First-principles data

DFT-r2SCAN run on Ac2TiVS6 in P21/c finished: Neel temperature = 54 K, mean-field critical temperature = 80 K, θCW = -140 K, magnon band width = 20 meV, spin-wave velocity along the fastest direction = 14 km/s, magnon velocity (minimum) = 6.6 km/s
DFT-r2SCAN run on tetragonal Fr2MnH5 in I4mm finished: Neel temperature = 13 K, mean-field critical temperature = 32 K, θCW = -31 K, magnon band width = 4.2 meV, spin-wave velocity along the fastest direction = 2.9 km/s
r2SCAN+U run on rutile NiF2 finished: Neel temperature = 55 K, mean-field critical temperature = 75 K, θCW = -84 K, magnon band width = 20 meV, spin-wave velocity along the fastest direction = 6.7 km/s, magnon velocity (minimum) = 4.2 km/s [measured: Néel temperature 73 K (rutile), Curie-Weiss temperature -116 K (tetragonal)]
r2SCAN+U run on monoclinic MnSe2O5 in C2/c finished: Neel temperature = 7.1 K, mean-field critical temperature = 11 K, θCW = -9.0 K, magnon band width = 1.3 meV, spin-wave velocity along the fastest direction = 0.87 km/s, magnon velocity (minimum) = 0.12 km/s
r2SCAN+U run on orthorhombic Ag2MgFeF7 in Imma finished: Neel temperature = 4.3 K, mean-field critical temperature = 6.3 K, θCW = -7.0 K, magnon band width = 0.66 meV, spin-wave velocity along the fastest direction = 0.38 km/s, magnon velocity (minimum) = 0.25 km/s
DFT-r2SCAN run on tetragonal Zr2FeIr2CuAl2 in P-4m2 finished: Neel temperature = 676 K, mean-field critical temperature = 897 K, magnon band width = 375 meV, spin-wave velocity along the fastest direction = 91 km/s
r2SCAN+U run on Sr3InCrO6 in R-3c finished: Neel temperature = 6.5 K, mean-field critical temperature = 19 K, θCW = -21 K, magnon band width = 3.3 meV, spin-wave velocity along the fastest direction = 2.7 km/s, magnon velocity (minimum) = 0.52 km/s
r2SCAN+U run on monoclinic NbVO4 in P2/c finished: Neel temperature = 28 K, mean-field critical temperature = 57 K, θCW = -43 K, magnon band width = 16 meV, spin-wave velocity along the fastest direction = 5.2 km/s, magnon velocity (minimum) = 2.2 km/s